Calculated properties

- Cd2TeSe (P-4m2): r2SCAN+rVV10 and r2SCAN (remark: signs depend on the cell's orientation) piezoelectric stress coefficient (e15) 0.14 C/m², piezoelectric stress coefficient (e31) 0.14 C/m²
- Zr2NiRuBi2 (I-42d): r²SCAN (remark: signs depend on the cell's orientation) piezoelectric stress coefficient (e14) 0.64 C/m², piezoelectric stress coefficient (e36) 0.71 C/m²
- As1 Cu1 O2 (C2): r²SCAN (remark: signs depend on the cell's orientation) piezoelectric stress coefficient (e14) 0.00 C/m², piezoelectric stress coefficient (e16) -0.02 C/m², piezoelectric stress coefficient (e21) 0.54 C/m², piezoelectric stress coefficient (e22) 0.69 C/m², piezoelectric stress coefficient (e23) 0.32 C/m², piezoelectric stress coefficient (e25) 0.06 C/m²
- La1 O12 Sc4 Y3 (Pm): r²SCAN (remark: signs depend on the cell's orientation) piezoelectric stress coefficient (e11) -0.26 C/m², piezoelectric stress coefficient (e12) -0.06 C/m², piezoelectric stress coefficient (e13) 0.06 C/m², piezoelectric stress coefficient (e15) 0.19 C/m², piezoelectric stress coefficient (e24) 0.26 C/m², piezoelectric stress coefficient (e26) -0.30 C/m²